## ScZr2Rh3 (P4/mmm)
r2SCAN meta-GGA results
unscreened plasma energy of free electrons: 5.61 eV
least unscreened plasma energy over polarisations: 5.53 eV
lowest plasmon: 11.27 eV
plasmonic quality −ε1/ε2 at 633 nm: 0.23
sunlight absorbed by an opaque piece: 41 %
daylight through a 10 nm film: 42 %

## Mn4InGeC2 (P-6m2)
r2SCAN meta-GGA results
unscreened plasma energy of free electrons: 2.34 eV
least unscreened plasma energy over polarisations: 1.37 eV
lowest plasmon: 13.76 eV
sunlight absorbed by an opaque piece: 47 %
daylight through a 10 nm film: 19 %
width of hyperbolic range: 0.00 eV

## Ta2Rh3Zn (P-3m1)
r2SCAN meta-GGA results
unscreened plasma energy of free electrons: 2.65 eV
lowest plasmon: 15.88 eV
sunlight absorbed by an opaque piece: 42 %
daylight through a 10 nm film: 24 %
width of hyperbolic range: 0.00 eV
mean interband ε2 from 800 to 2500 nm: 52

## TmAuAl (Pnma)
r2SCAN meta-GGA results
unscreened plasma energy of free electrons: 3.74 eV
least unscreened plasma energy over polarisations: 2.89 eV
lowest plasmon: 14.16 eV
plasmonic quality −ε1/ε2 at 633 nm: 0.04
sunlight absorbed by an opaque piece: 42 %
daylight through a 10 nm film: 29 %